| Compound | Theory | Remark | Result |
|---|---|---|---|
| 2D heterostructure HfSeS/WS2 | r²SCAN+rVV10 | - | binding energy 15.70 meV/Å²; spacing 3.357 Å; interface dipole 0.018 eV |
| 2D heterostructure W0.75Mo0.25Se2/HfNCl | r²SCAN+rVV10 | - | binding energy 14.75 meV/Å²; spacing 3.497 Å; interface dipole 0.074 eV |
| 2D heterostructure In2Se3-oct/PdS2 | r²SCAN+rVV10 | - | binding energy 14.21 meV/Å²; spacing 3.244 Å; interface dipole 0.104 eV |
| 2D heterostructure Sb2Te2Se/SnSe2 | r²SCAN+rVV10 | unreliable, as it has next to no gap | binding energy 14.1 meV/Å²; spacing 3.55 Å; interface dipole -0.160 eV |
| InOBr on PdSe2 | r²SCAN+rVV10 | - | binding energy 10.5 meV/Å²; spacing 3.37 Å; interface dipole -0.0578 eV |
| 2D heterostructure MoTeSe/W0.75Mo0.25Se2 | r²SCAN+rVV10 | - | binding energy 17.53 meV/Å²; spacing 3.519 Å; interface dipole 0.06 eV |
| 2D heterostructure PbI2/HfS2 | r²SCAN+rVV10 | - | binding energy 10.52 meV/Å²; spacing 3.537 Å; interface dipole -0.075 eV |
| 2D heterostructure Ca(OH)2/PdS2 | r²SCAN+rVV10 | - | binding energy 12.9 meV/Å²; spacing 2.23 Å; interface dipole -0.183 eV |
| BiOCl on GeH | r²SCAN+rVV10 | - | binding energy 7.67 meV/Å²; spacing 2.67 Å; interface dipole -0.0310 eV |
| ZrS2 on ZrSeS | r²SCAN+rVV10 | - | binding energy 13.5 meV/Å²; spacing 3.30 Å; interface dipole 0.00902 eV |
| ZrNI on In2Se3-oct | r²SCAN+rVV10 | unreliable, as it has next to no gap | binding energy 14.23 meV/Å²; spacing 3.638 Å |
| 2D heterostructure ZrS3/Sb2Te2Se | r²SCAN+rVV10 | - | binding energy 15.63 meV/Å²; spacing 3.514 Å; interface dipole 0.042 eV |